| compound | symmetry | case | functional | remark | result |
|---|---|---|---|---|---|
| GaNi9Ti2 | P4/mmm, No. 123 | - | r2SCAN | - | Ti 3d PDOS at EF (states/eV/Ti atom) 0.12; Ni 3d PDOS at EF (states/eV/Ni atom) 0.52; Ga 4s PDOS at EF (states/eV/Ga atom) 0.015; Ga 4p PDOS at EF (states/eV/Ga atom) 0.067 |
| cubic BAs | F-43m | - | r2SCAN | - | fixed-lattice dE_CBM/dT at 300 K -0.10 meV/K; zero-point shift ΔE_CBM excluding lattice expansion -51 meV; phonon-induced CBM shift at T = 300 K in a fixed cell -67 meV |
| V2Ni3Pd3 | Pmmm | 1 + 1 superlattice | r2SCAN | - | density of states within about 0.4 eV of the Fermi energy 0.858 states/eV per atom; degree of spin polarisation around EF 26.46 %; highest spin magnetic moment among all atomic sites 1.322 Bohr magnetons |
| RhK2F8 | C2/m, No. 12 | - | HSE06 | - | calculated smallest direct gap 2.16 eV |
| TiIn2Se3 | P21/m, No. 11 | - | rev-vdW-DF2 | - | cell parameter a 7.784 Å; b 3.751 Å; length of lattice vector c 10.35 Å; mass density 5.695 g/cm3; average nearest-neighbor distance 2.699 Å; angle β between the conventional lattice vectors a and c 96.97 ° |
| MnAlSi | P4/nmm | (111) surface | r2SCAN | - | electron work function 4.45 eV |
| Pb4O8BP | P21/c, No. 14 | S dopant on an O site, 4e (0.21, 0.72, 0.16) | DD-RSH-CAM | - | (4+/2+) defect level above the top of the valence band 1.39 eV; (4+/2+) defect level below the bottom of the conduction band 3.42 eV; (2+/0) defect level above the top of the valence band 1.53 eV; (2+/0) defect level below the bottom of the conduction band 3.28 eV |
| VNbGaO6 | P42nm, No. 102 | - | HSE06 | - | size of the largest magnetic moment inside any vanadium atomic sphere 0.81 Bohr magnetons |
| HfSH2 | R-3m, No. 166 | - | r2SCAN+D3(BJ) | - | frequency of the lowest Γ-point optical mode (negative values denote imaginary frequencies) 47.54 cm⁻¹ |
| NpInPb2O8 | Cmmm, No. 65 | - | r2SCAN | - | total magnetic moment per atom 0.00 μ_B/atom |
| SbBr11 | P-1 | - | r2SCAN+rVV10 | - | calculated energy band gap 1.11 eV |
| cubic double perovskite TaScBa2O6 | - | - | HSE06+BSE | - | EB of the lowest-lying direct exciton 0.437 eV; refractive index at λ = 589 nm from the Bethe–Salpeter equation 2.247 |
| Rh2MnYLa | Pmmm, No. 47 | superlattice, 1/1 stacking | PET-OMat-S (machine-learned potential) | - | K0 82 GPa |
| ordered Hf0.5Ti0.5Au3 | C2/m, No. 12 | - | r2SCAN | - | electric field gradient (EFG) Vzz at hafnium nuclei 9.45 ×10²¹ V/m²; asymmetry parameter of the electric field gradient at Hf 0.04; magnitude of e²qQ/h at the Hf site 770 MHz; position of the highest-frequency peak in the hafnium NQR spectrum 165 MHz; electric field gradient (EFG) Vzz at titanium nuclei 4.11 ×10²¹ V/m²; asymmetry parameter of the electric field gradient at Ti 0.06 |
| Pb4MgS3Se2 | I4/mmm, No. 139 | - | HSE06 | - | cell parameter a 4.239 Å; length of lattice vector c 29.66 Å; mass density 6.900 g/cm3; average nearest-neighbor distance 2.736 Å |
| NiSrF6 | R-3m, No. 166 | - | r2SCAN+U and r2SCAN | - | isotropic average of the electronic dielectric tensor 2.97 |
| CuAgLa2 | Amm2, No. 38 | - | PBEsol | without LO-TO splitting | highest Γ-point phonon frequency 143 cm⁻¹ |
| TaLiO3 | P4mm, No. 99 | - | r2SCAN | - | average Bader charge of Li 0.92 e; average Bader charge of Ta 3.03 e; average Bader charge of O -1.32 e |
| Ge/Si0.21875Ge0.78125 heterojunction, strained to Ge (001) | - | - | HSE06 + SOC | - | electron barrier from Ge into Si0.21875Ge0.78125 -0.039 eV; hole barrier from Ge into Si0.21875Ge0.78125 0.136 eV; calculated band gap of Ge 0.716 eV; calculated band gap of Si0.21875Ge0.78125 0.813 eV |
| Rh5La2B4 | Fmmm, No. 69 | - | r2SCAN | - | CIELAB lightness L* 76; color coordinate a* 1; CIELAB b* 7; metric chroma C*ab 7 |
| NpAsTe | P4/nmm | - | HSE06 | - | total magnetic moment per atom 1.16 μ_B/atom |
| P4mm BaTiO3(100) on P-4m2 HgCdTe2(001) [zincblende (100)] | - | - | r2SCAN+rVV10 | - | work per unit area to separate the interface into two free surfaces 0.404 J m-2; minimum interfacial distance 2.51 Å; interface dipole (ID) -0.169 eV |
| ZnPt4Mn | P4/mmm, No. 123 | - | PBEsol | not the ground state | average volume per atom 14.4 Å³ per atom |
| Nb2P3O12 | C2/c, No. 15 | neutral vacant O site, Wyckoff position 8f (0.07, 0.43, 0.92), in the O-rich limit | r2SCAN | - | unrelaxed defect formation energy 5.45 eV; change in total magnetic moment 0.0 Bohr magnetons |